First-principles data

gallium aluminum oxide GaAlO3 in Pna21 by r2SCAN meta-GGA => unit cell volume (Z = 8) 384.0 Å³, volume per atom 9.600 Å³
AgHg2AlSe4 in I-42m by r2SCAN meta-GGA => unit-cell volume (Z = 2) 432.6 Å³, volume per atom 27.04 Å³
Ca-Cr-Rh compound CaCrRh2 in P4/mmm by PET-OMat-S (machine-learned potential) => unit cell volume (4 atoms) 65.80 Å³, volume per atom 16.45 Å³
Mo2Ba4SO7 in C2/m by r2SCAN meta-GGA => volume of the conventional unit cell 471.5 Å³, number of formula units Z 2
WCrNi in Imma by optPBE-vdW => unit-cell volume 152.9 Å³, number of atoms in the cell 12, volume per atom 12.74 Å³
Ti-Zn-Al compound TiZnAl in P63/mmc by DFT-LDA => volume of the unit cell (6 atoms) 87.95 Å³
CsInH in R-3m by r²SCAN+rVV10 => unit cell volume (hexagonal axes) 547.4 Å³, number of formula units Z 6
W2MoN3 in P-6m2 by DFT (PBE) => cell volume (Z = 1) 62.10 Å³